Calculations on Co replacing Sn in orthorhombic Ca5Sn2As6 (Pbam, no. 55) with HSE06 yield a (-1/0) level relative to the valence band maximum of 0.13 eV, a (-1/0) level's depth below the conduction band minimum of 0.67 eV, a (-2/-1) level relative to the valence band maximum of 0.18 eV and a (-2/-1) level's depth below the conduction band minimum of 0.62 eV.